Simulation summary

SrMg₂Sb₂(0001) on top of BaSiO₃(001)
functional: r2SCAN+rVV10
work of interfacial separation: 0.773 J/m2
shortest distance across the interface: 1.99 Å
interface dipole (ID): 1.84 eV

YGe₃(010) on top of body-centered cubic W(110)
functional: r2SCAN+rVV10
work of interfacial separation: 4.05 J/m2
shortest distance across the interface: 2.52 Å
work function of YGe₃ minus that of W: 0.00418 eV

In(101) on top of Y₅Si₃(0001)
functional: r2SCAN+rVV10
work of interfacial separation: 2.33 J/m2
shortest distance across the interface: 2.79 Å
work function of In minus that of Y₅Si₃: 1.56 eV

Al(100) on top of TaN(101̄0) (P6̄m2), lattice match 2
functional: r2SCAN+rVV10
work of interfacial separation: 2.56 J/m2
shortest distance across the interface: 1.90 Å
work function of Al minus that of TaN: -0.988 eV

I4/mcm Ba3TiS5(001) on P4/nmm BiOF(001)
functional: r2SCAN+rVV10
work of interfacial separation: 0.66 J/m2
shortest distance across the interface: 2.52 Å
interface dipole (ID): -0.21 eV

F-43m ScNiBi(110) on R-3m Sr3P2O8(01-12)
functional: r2SCAN+rVV10
work of interfacial separation: 0.811 J/m2
shortest distance across the interface: 2.07 Å
interface dipole (ID): 1.19 eV

Cd(0001) on molybdenum disilicide-structured WSi₂(110)
functional: r2SCAN+rVV10
work of separation (WoS): 1.42 J/m2
effective work of adhesion min(W_sep, 2γ_metal): 0.92 J/m2
equilibrium contact angle: 0 °
interfacial separation: 2.59 Å

MgF₂(110) on top of SrY₂O₄(100)
functional: r2SCAN+rVV10
work of interfacial separation: 0.492 J/m2
shortest distance across the interface: 1.95 Å
interface dipole (ID): 1.24 eV

Pd(001) on SnO(001) (litharge structure)
functional: r2SCAN+rVV10
remark: this method failed its lab check
work of separation (WoS): 2.30 J/m2
effective work of adhesion min(W_sep, 2γ_metal): 2.30 J/m2
equilibrium contact angle: 84 °

P3121 Se(10-10) on F-43m CdSe(111)A
functional: r2SCAN+rVV10
work of interfacial separation: 0.298 J/m2
shortest distance across the interface: 2.34 Å
interface dipole (ID): -0.198 eV

LaSF(001) on top of InP(100), lattice match 2
functional: r2SCAN+rVV10
work of interfacial separation: 1.09 J/m2
shortest distance across the interface: 2.76 Å
interface dipole (ID): -0.0216 eV

SrMg(110) on top of Pd(111)
functional: r2SCAN+rVV10
work of interfacial separation: 3.17 J/m2
shortest distance across the interface: 2.51 Å
work function of SrMg minus that of Pd: -2.40 eV